Simulation summary

## KAgZrSe₃ in Cmcm
r2SCAN+rVV10 results
electron effective mass: 0.71 m₀

## KCo(CO3)(PO4) in P-1
r2SCAN+U results
electron effective mass: 1.50 m₀

## Rb2Pt3US6 in Fmmm
r²SCAN results
electron effective mass: 2.00 m₀

## Mo3SeCl7 in P3m1
r2SCAN+U+rVV10 results
electron effective mass: 2.00 m₀

## Ag₂Ti₂P₂S₁₁ in Pnma
r2SCAN+rVV10 results
electron effective mass: 1.50 m₀

## NaLiZnTe₂ in P3m1, biaxially strained by +3% in the (0001) plane, cell otherwise fixed
PBEsol results
electron effective mass: 0.10 m₀

## MgMnSnO₄ in Imma
r2SCAN+U results
electron effective mass: 0.32 m₀

## RbK3Ru2O8 in P-3m1
r²SCAN results
electron effective mass: 6.30 m₀

## InGa2BAsP3 in Cm
LDA results
remark: doubtful: the gap is so narrow that the bands may be inverted
electron effective mass: 0.14 m₀

## HfGeSe₆ in C2/m
r2SCAN+rVV10 results
electron effective mass: 0.19 m₀

## RbTlFe₂Cl₈ in C2/m
r2SCAN+U+rVV10 results
electron effective mass: 48.00 m₀

## Li₂InAlS₂Se₂ in P1
r2SCAN+SOC results
electron effective mass: 0.34 m₀

## Rb2TlMg2Br7 in I4/mmm
r2SCAN+rVV10 results
electron effective mass: 0.47 m₀

## Ca₅Ta₄O₁₅ in P3̄c1
r²SCAN results
electron effective mass: 2.50 m₀

## CeHPo in P6̄m2
r²SCAN results
electron effective mass: 11.00 m₀

## GeC (germanium carbide) in P3m1, at p = 6 GPa
GFN1-xTB (tight binding) results
electron effective mass: 0.39 m₀